Computed values

Crystal	Symmetry	Method	Result
YBi(PO4)2	I-4m2	DFT (r2SCAN)	temperature coefficient of the band gap at 300 K -1.04 meV/K; zero-point renormalization of the band gap -590 meV; E_g(300 K) − E_g(static lattice) -768 meV; temperature-induced bandgap shift from 0 K to 300 K -178 meV; mean optical dielectric constant 3.50
W3MoSe8	P-6m2	DFT (r2SCAN)	phonon-induced slope of E_g(T) at 300 K without thermal expansion -0.20 meV/K; electron-phonon zero-point renormalization of the band gap (fixed lattice) -30 meV; electron-phonon renormalization of the band gap at 300 K (fixed lattice) -71 meV
Sn2OF5	C2/m	DFT (r2SCAN)	phonon-induced slope of E_g(T) at 300 K without thermal expansion -1.90 meV/K; electron-phonon zero-point renormalization of the band gap (fixed lattice) -673 meV; electron-phonon renormalization of the band gap at 300 K (fixed lattice) -1046 meV
Mg3CdTe4	P-4m2	DFT (r2SCAN)	phonon-induced slope of E_g(T) at 300 K without thermal expansion -0.66 meV/K; electron-phonon zero-point renormalization of the band gap (fixed lattice) -83 meV; electron-phonon renormalization of the band gap at 300 K (fixed lattice) -239 meV